First-principles data

tetragonal Ta8In intermetallic (No. 139); r²SCAN+SOC; unit-cell volume 331.3 Å³; number of formula units Z 2
Sn2ZrSe5Te (Cm); rVV10; unit-cell volume 502.2 Å³; number of atoms in the cell 18
Na2CuAl2 (R-3m); r2SCAN; unit-cell volume (hexagonal axes) 382.0 Å³; number of formula units Z 3; volume per atom 25.47 Å³
rhombohedral lanthanum yttrium phosphide LaYP2 (No. 166); MACE-MPA-0 (machine-learned potential); unit-cell volume (hexagonal axes, 12 atoms) 301.4 Å³
rhombohedral lanthanum oxide La2O3 (No. 148); r2SCAN; unit-cell volume (hexagonal axes, 60 atoms) 1108 Å³
cubic magnesium mercury selenide Mg3HgSe4 (No. 215); PET-OMAD-S (machine-learned potential); unit-cell volume 214.3 Å³; number of formula units Z 1
Ti2ZrCN2 (I4/mmm); PET-OMAD-S (machine-learned potential); unit-cell volume (12 atoms) 126.0 Å³
SrCu2Zn (Pmmn); r2SCAN; unit-cell volume (Z = 2) 164.6 Å³
KLa2Ta3O11 (P321); r2SCAN; unit-cell volume (17 atoms) 232.7 Å³
HgZn3S4 (P3m1); PBE; unit-cell volume (8 atoms) 171.0 Å³
orthorhombic Nb2W2Mo intermetallic (No. 42); PET-OMat-S (machine-learned potential); unit-cell volume 337.4 Å³; number of atoms in the cell 20
hexagonal scandium gallium boride Sc3GaB4 (No. 187); r2SCAN; unit-cell volume 100.2 Å³; number of atoms in the cell 8; volume per atom 12.53 Å³